DFT results

crystal & symmetry & system & method & remark & result \\
\hline
triclinic iron(III) phosphate (FePO$_4$) & P$\bar{1}$, no. 2 & neutral Li$_\text{i}$, 36-atom supercell & DFT-r2SCAN & doubtful & net spin moment of the cell 0.173 μB; largest spin moment on one atom 3.981 μB \\
trigonal CaSiTeO$_6$ & P312, no. 149 & 600 K & DFT-r2SCAN & - & lattice thermal conductivity within one 100 nm grain (a) 6.1 W/(m K); lattice thermal conductivity within one 100 nm grain (b) 6.1 W/(m K); lattice thermal conductivity within one 100 nm grain (c) 2.4 W/(m K) \\
rhombohedral AuRhSe$_2$ & R$\bar{3}$m, no. 166 & - & DFT-HSE06 & - & computed band gap 0.84 eV \\
BaNiO3 & P63mc & - & DFT-r2SCAN & doubtful & formation energy -1.96 eV per atom \\